Computed values

Pd4Se (P-421c, tetragonal); DFT-r2SCAN; unit cell volume (Z = 2): 158.7 Å³
Cd3Hg2S5 (R3m, rhombohedral); Stillinger-Weber (force field); unit cell volume (hexagonal axes): 748.7 Å³; number of formula units Z: 3; volume per atom: 24.96 Å³
Ca3Mg6SnGeSi3 (P4mm); DFT-r2SCAN; unit cell volume (Z = 1): 323.4 Å³
V3PN (Cmcm); DFT-r2SCAN; unit cell volume: 219.6 Å³; number of formula units Z: 4
V4PbO9 (P4/n, tetragonal); r2SCAN+U; unit cell volume (28 atoms): 368.5 Å³
CoGeTe (Pbca); DFT-r2SCAN; unit cell volume (24 atoms): 426.0 Å³
Al2TiLi3O6 (C2/m, monoclinic); DFT-PBEsol; unit cell volume: 203.9 Å³; number of formula units Z: 2; volume per atom: 8.496 Å³
NbCd3 (Pm-3m); DFT-PBEsol; unit cell volume (Z = 1): 75.45 Å³
BiGa4In2 (P2/m, monoclinic); DFT-r2SCAN; unit cell volume (Z = 1): 162.7 Å³
Ni16Hf6Si7 (Fm-3m, cubic); DFT-r2SCAN; unit cell volume: 1451 Å³; number of atoms in the cell: 116; volume per atom: 12.51 Å³
orthorhombic antiperovskite Ca3AsN; r2SCAN+rVV10; unit cell volume: 422.4 Å³; number of formula units Z: 4
SnBeAg2S4 (I-4, tetragonal); HSE06+D3; unit cell volume: 325.8 Å³; number of atoms in the cell: 16; volume per atom: 20.36 Å³